First-principles data

| Crystal | Symmetry | System | Method | Remark | Result |
|---|---|---|---|---|---|
| KAlS2 (potassium aluminum sulfide) | No. 15 | - | r2SCAN+rVV10 | - | energy above the hull (EAH) 47 meV/atom; cohesion energy 4.19 eV/atom; mass density 2.09 g/cm3 |
| ordered Cd0.25Hg0.75O | No. 221 | - | r2SCAN+SOC | doubtful: it includes the strain energy of another functional's geometry | mixing enthalpy with respect to Fm-3m CdO and Fm-3m HgO 5.934 meV/atom |
| intermetallic YLu3Zn2In2 | No. 115 | - | PET-OMat-S (machine-learned potential) | - | mean atomic volume 23.7 Å3/atom |
| N2SeTi2 | No. 194 | - | r2SCAN | - | net spin moment 0.00 μB/atom |
| NiGa2CrO6 (nickel gallium chromium oxide) | No. 15 | - | r2SCAN+U | - | Fermi-level DOS projected onto Ni 3d orbitals (per eV per Ni atom) 0.025; Fermi-level DOS projected onto Ga 4s orbitals (per eV per Ga atom) 0.00; Fermi-level DOS projected onto Ga 4p orbitals (per eV per Ga atom) 0.004; Fermi-level DOS projected onto Cr 3d orbitals (per eV per Cr atom) 0.14; Fermi-level DOS projected onto O 2p orbitals (per eV per O atom) 0.023 |
| CaGa2S3Se | No. 1 | - | r2SCAN+rVV10 | - | hole conductivity effective mass (directional harmonic mean) 1.227 mₑ |
| Gd3CuO6 | R-3 | - | r2SCAN+U | the magnetic order is undecided | net spin moment 1.90 μB/atom |
| intermetallic TaCoIrCu | No. 216 | - | r2SCAN + SOC | - | Co orbital magnetic moment (spin quantization axis along c) 0.064 μB; mL(Co) with spins along the a direction 0.057 μB |
| RuPtO4 (ruthenium platinum oxide) | No. 65 | - | r2SCAN | - | mean atomic volume 10.7 Å3/atom |
| half-Heusler BiLuNi | No. 216 | - | HSE06 + SOC | - | 300 K thermoelectric power (TEP) without doping -3 μV K⁻¹; 600 K thermoelectric power (TEP) without doping -19 μV K⁻¹; 900 K thermoelectric power (TEP) without doping -26 μV K⁻¹ |
| intermetallic Ta2VRu | No. 123 | - | r2SCAN | - | resistivity–mean free path product along the worst axis 11.9 ×10⁻¹⁶ Ω m² |
| Na3In3SnS8 (sodium indium tin sulfide) | No. 166 | 119Sn Mössbauer spectrum | r2SCAN | - | δ(Sn) relative to CaSnO3 or SnO2 1.06 mm/s; Sn quadrupole splitting -0.09 mm/s; EFG tensor eigenvalue Vzz for Sn 1.11 ×10²¹ V/m²; asymmetry parameter of the electric field gradient at Sn 0.00 |
| intermetallic Ba5In | No. 12 | - | r2SCAN | - | occupation n_5p per Ba atom 6.0; barycentre of the filled part of the Ba 5p band referenced to the Fermi energy -14.64 eV; occupation n_5s per In atom 1.8; barycentre of the filled part of the In 5s band referenced to the Fermi energy -4.99 eV; occupation n_5p per In atom 3.3; barycentre of the filled part of the In 5p band referenced to the Fermi energy -0.88 eV |
| Ag4Br2Cl5 | P-1 | - | r2SCAN+rVV10 | - | mean atomic volume 25.4 Å3/atom |
| Ta5CrMn4 | P4/mmm | - | r2SCAN | - | mean Bader charge on tantalum atoms 0.65 e; mean Bader charge on chromium atoms -0.29 e; mean Bader charge on manganese atoms -0.74 e |
| Tl3PbCu2F9 (thallium lead copper fluoride) | No. 12 | - | r2SCAN | - | energy separation to the next valence band of the same spin 0.03 eV |